Computed values

V3CAs (space group Cmcm), (130) surface; RPBE; activation barrier E_a for dissociating gaseous H2 on the surface, calculated with the RPBE functional 0.04 eV; dissociation barrier of adsorbed H2 (RPBE) 0.15 eV; RPBE transition-state energy for H2 dissociation 0.03 eV; DFT-RPBE adsorption energy E_ad of molecularly adsorbed H2 -0.12 eV; RPBE dissociative adsorption energy of H2 (adjacent fragments) -0.40 eV
vacancy-ordered double perovskite K2HfCl6; HSE06 hybrid DFT; computed band gap 5.34 eV
ordered TlSbTe0.5Se1.5 (space group R3m, No. 160); HSE06 hybrid DFT; computed minimum vertical gap between the valence and conduction bands 0.44 eV
NaCl-type TlBr; r²SCAN+rVV10; computed minimum vertical gap between the valence and conduction bands 2.29 eV; vs measured: TlBr (Pm-3m): smallest direct gap 3.02 eV
TiPdAs (space group P-62m); r²SCAN+rVV10; net spin moment 0.00 μB per atom
CoGeO3 (space group C2/c); r²SCAN+U; computed band gap 2.15 eV
Ti2MoIn (space group Fm-3m, No. 225); r2SCAN meta-GGA; density 7.43 g/cm^3; energy above the convex hull of competing phases -2 meV atom⁻¹; cohesive energy (E_coh) 4.55 eV/atom; Fermi-level density of states 0.70 per eV per atom
Ti3O4 (space group I4/mmm, No. 139), wavelength: 633, thickness: 10; r2SCAN meta-GGA; minimum ħω_p over polarizations 2.28 eV; optical transmission window width above the lowest-energy plasmon 1.44 eV; optical reflectivity at a wavelength of 633 nm 88 %; plasmonic FOM (−Re ε/Im ε) at 633 nm 2.60; L* value 94; red–green coordinate a* -1